Calculated properties

Task: estimate the r2SCAN+rVV10 result for AgBiBr4 (No. 13).
Answer: unit-cell volume 371.5 Å³, number of atoms in the cell 12 and volume per atom 30.96 Å³

Q: What does r2SCAN give for Fe5Pd (No. 164)?
A: The unit-cell volume (Z = 1) is 75.06 Å³ and the volume per atom is 12.51 Å³.

Task: estimate the BEEF-vdW result for O4PtSn (No. 65).
Answer: unit-cell volume (12 atoms) 145.1 Å³

Q: What does rev-vdW-DF2 give for AuS2Cl (C2221)?
A: The unit-cell volume (16 atoms) is 391.3 Å³ and the volume per atom is 24.46 Å³.

Task: estimate the r2SCAN result for half-Heusler CoGeNb.
Answer: unit-cell volume 182.3 Å³, number of atoms in the cell 12 and volume per atom 15.19 Å³

Task: estimate the r2SCAN+U+rVV10 result for Co2ClF3 (P-1).
Answer: unit-cell volume 1017 Å³ and number of atoms in the cell 72

Task: estimate the r2SCAN result for As3GeRh4 (No. 6).
Answer: unit-cell volume 123.4 Å³ and number of formula units Z 1

Task: estimate the LDA result for Ca2Cl2Te (No. 164).
Answer: unit-cell volume 129.2 Å³, number of atoms in the cell 5 and volume per atom 25.84 Å³

Task: estimate the PBE+D3(BJ) result for BiSbSe3 (No. 11).
Answer: unit-cell volume 272.2 Å³ and number of formula units Z 2

Q: What does r2SCANh give for LiBeB3N4 (Cm)?
A: The unit-cell volume is 174.1 Å³ and the number of formula units Z is 2.

Q: What does r2SCAN+rVV10 give for C2Na2Pd (No. 164)?
A: The unit-cell volume (5 atoms) is 88.00 Å³.

Q: What does r2SCAN give for Cu2In2S3Te (No. 5)?
A: The unit-cell volume (16 atoms) is 371.5 Å³.

Task: estimate the SevenNet-0 (machine-learned potential) result for AsGa4Sb3 (No. 160).
Answer: unit-cell volume (hexagonal axes) 681.9 Å³, number of formula units Z 3 and volume per atom 28.41 Å³

Q: What does r2SCAN give for CsCl-type TmZn?
A: The unit-cell volume is 42.46 Å³ and the number of atoms in the cell is 2.

Task: estimate the r2SCAN result for PbLu2S4 (Pnma).
Answer: unit-cell volume (28 atoms) 658.8 Å³ and volume per atom 23.53 Å³

Task: estimate the r2SCAN result for B2 RuTi (Pm-3m).
Answer: unit-cell volume (Z = 1) 28.95 Å³ and volume per atom 14.47 Å³

Q: What does LDA give for ordered PbS0.5Se0.5 (No. 129)?
A: The unit-cell volume is 206.2 Å³ and the number of atoms in the cell is 8.

Task: estimate the HSE06 result for AuPSr2 (No. 166).
Answer: unit-cell volume (hexagonal axes) 387.0 Å³ and number of formula units Z 3

Task: estimate the HSE06 result for FrLi2P (Pmmn).
Answer: unit-cell volume (8 atoms) 205.5 Å³

Task: estimate the PBEsol result for rosiaite-type nickel antimonate.
Answer: unit-cell volume (Z = 1) 101.8 Å³ and volume per atom 11.31 Å³

Task: estimate the AM05 result for GaPtSn2Sr (No. 42).
Answer: unit-cell volume 474.1 Å³ and number of atoms in the cell 20

Task: estimate the PBE result for zinc blende indium antimonide (No. 216).
Answer: unit-cell volume (Z = 4) 292.2 Å³

Q: What does MACE-MPA-0+D3(BJ) (machine-learned potential) give for Cs2Rb2SeTe (No. 39)?
A: The unit-cell volume is 2359 Å³ and the number of atoms in the cell is 48.

Task: estimate the PBEsol result for Ge2HfN4 (R3m).
Answer: unit-cell volume (hexagonal axes) 470.2 Å³, number of atoms in the cell 42 and volume per atom 11.20 Å³

Task: estimate the r2SCAN+rVV10 result for Zr5CuSb3 (P63/mcm).
Answer: unit-cell volume (Z = 2) 370.3 Å³

Q: What does revTPSS give for HgPbSTe (No. 160)?
A: The unit-cell volume (hexagonal axes) is 420.2 Å³, the number of formula units Z is 3 and the volume per atom is 35.02 Å³.

Task: estimate the PET-OMat-S (machine-learned potential) result for Ca4NBiTe (Cmcm).
Answer: unit-cell volume 755.8 Å³ and number of formula units Z 4

Q: What does r2SCAN give for BiO6RuTi (No. 149)?
A: The unit-cell volume is 113.7 Å³ and the number of atoms in the cell is 9.

Task: estimate the r2SCAN result for B6Ba3Rh8 (No. 69).
Answer: unit-cell volume 998.2 Å³, number of atoms in the cell 68 and volume per atom 14.68 Å³

Q: What does r2SCAN give for Li4Lu2O5 (Cmmm)?
A: The unit-cell volume (22 atoms) is 256.1 Å³.

Q: What does LAK give for Al2Ge2Sr (No. 164)?
A: The unit-cell volume (5 atoms) is 118.8 Å³.

Task: estimate the PET-OMat-S (machine-learned potential) result for CrMo (No. 227).
Answer: unit-cell volume (Z = 8) 220.3 Å³